DFT results

Formula  Symmetry  Case  Functional  Result
Sc2SbS  R3m  -  r²SCAN  absorption of a small sphere in water (400 to 700 nm) 17 μm²/μm³; absorption of a small sphere in water (700 to 1350 nm) 4.9 μm²/μm³
Cs₂PuO₂F₄  C2/m  -  HSE06  calculated band gap 3.97 eV
Mg₂Zn₃S₄Se  Imm2  (010) slab, 7.8 Å film  BLYP  calculated smallest direct gap 2.624 eV
RbKGeSeS2  C2/m  -  r²SCAN+rVV10  field gradient Vzz (Se) 39.2 ×10²¹ V/m²; field gradient's asymmetry (Se) 0.09
thiospinel CuTi2S4  Fd-3m  -  r²SCAN  plasma frequency 2.32 eV; rms Fermi velocity 2.87 ×10⁵ m/s; resistivity times mean free path 27.3 ×10⁻¹⁶ Ω m²; spin polarisation of current 48 %
LiI (100) [Fm3̄m]/RbH (100) [Fm3̄m] interface  -  -  r²SCAN+rVV10  work of separation 0.226 J/m²; shortest distance across 3.55 Å; interface dipole 0.843 eV
In₄NAs₂Sb  R3m  -  r²SCAN  lattice constant a 4.193 Å; lattice constant c 41.87 Å; density 5.822 g/cm³; mean distance to the nearest neighbour 2.488 Å
Sr2ZrVO6  P21/c  -  HSE06  calculated band gap 2.28 eV
Pb₅SSe₃Te  I4mm  -1.5% uniaxial strain along [001]  PBEsol  lowest optical phonon at the zone centre (negative if imaginary) -42.11 cm⁻¹
ZrW₂HfC₄  C2/m  -  vdW-DF2  formation energy -0.45 eV/atom
Ta₃Cr₃N  Fd3̄m  -  r²SCAN  vibrational free energy (50 K) 45 meV/atom; vibrational free energy (100 K) 43 meV/atom; vibrational free energy (200 K) 30 meV/atom; vibrational free energy (298 K) 7 meV/atom; vibrational free energy (600 K) -103 meV/atom; vibrational free energy (1000 K) -308 meV/atom
CrNiRuRh  Pmmm  -  r²SCAN  site moments (Cr) -2.58 μB; site moments (Ni) 0.84 μB; site moments (Ru) 1.45 μB; site moments (Rh) 0.63 μB